| compound | case | theory | remark | migration energy along the [0 0 1] direction [eV] |
|---|---|---|---|---|
| hafnium oxide (HfO2) | carbon hopping between interstitial positions, polar orthorhombic, net charge +4 | RPA+ on r2SCAN's orbitals | this method missed its lab check | 0.81 |